Ca1 F2 Na2 O7 Si2 Zr1 in P21/c, #14, sulfur replacing fluorine (SF), site 4e at 0.37 0.13 0.99 / r2SCAN with HSE06 band edges (remark: further charges may be stable) / zero-phonon line energy E_ZPL for capture of an electron by the defect with charge 0: 3.73 eV / reorganization energy for electron capture by the q = 0 defect: 1.30 eV / average vibrational quantum for electron capture by a centre of charge 0: 56 meV / lower bound to the Huang-Rhys S factor for electron capture at a centre in charge state 0: 23.4 / vertical emission energy for radiative electron capture by the 0 state: 2.43 eV
CoCrSe2 in Pmm2 / r2SCAN+rVV10 / EFG tensor eigenvalue Vzz for Co: 1.49 ×10²¹ V/m² / quadrupole asymmetry parameter for cobalt: 0.08 / magnitude of e²qQ/h at the Co site: 15.1 MHz / frequency of the uppermost Co NQR line: 3.24 MHz / EFG tensor eigenvalue Vzz for Cr: 2.46 ×10²¹ V/m² / quadrupole asymmetry parameter for chromium: 0.05
Ni1 Pt1 in R-3m, #166 / PBEsol+DMFT / largest long-lived d-shell local moment in the paramagnetic state: 0.515 Bohr magnetons / maximum short-time (τ = 0) d-shell moment: 1.055 Bohr magnetons / effective mass enhancement: 2.357
Cs1 Po4 Rb1 in P4/mmm, #123 / r2SCAN+rVV10 / number of electrons in occupied 5p states per Cs atom: 6.0 / occupied Cs 5p band center relative to the Fermi level: -9.40 eV / number of electrons in occupied 4p states per Rb atom: 6.0 / occupied Rb 4p band center relative to the Fermi level: -11.82 eV / number of electrons in occupied 6p states per Po atom: 4.4 / occupied Po 6p band center relative to the Fermi level: -2.30 eV
1T-LiTiS2 in P-3m1, #164 / DFT (r2SCAN) / hyperbolic bandwidth: 0.70 eV / avg. Im ε_inter for λ from 800 to 2500 nm: 6.3
Ac1 As1 Cu1 H1 in P3m1, #156 / hybrid DFT (HSE06) / calculated smallest valence-to-conduction band separation at the same k-point: 1.59 eV / calculated Eg^SOC: 0.78 eV / calculated direct band gap with SOC: 1.56 eV
InAl4P4As in Imm2, (100) surface, 7.9 Å film / hybrid DFT (HSE06) / E_vac − E_VBM: 5.91 eV
MgCd2ZnO4 in R3m / DFT (PBEsol) / Voigt–Reuss–Hill shear modulus: 22.96 GPa / Young's modulus E in the Hill approximation: 64.49 GPa / elastic tensor component C11: 145.9 GPa / elastic tensor component C12: 85.88 GPa / elastic tensor component C13: 88.52 GPa / elastic tensor component C33: 210.1 GPa